When Ga4AlAsSb4 (Imm2, orthorhombic) is calculated with PET-OMat-S (machine-learned potential), the volume of the unit cell (20 atoms) is 575.8 Å³.
When Ti2Ni3Pd3 (P63/mmc, hexagonal) is calculated with r²SCAN, the cell volume (Z = 2) is 211.2 Å³.
When Hf3S4 (C2/m, monoclinic) is calculated with GGA-PBEsol, the volume of the unit cell (14 atoms) is 264.9 Å³.
When LiCu2S2 (P3m1) is calculated with r²SCAN, the unit cell volume (15 atoms) is 231.9 Å³.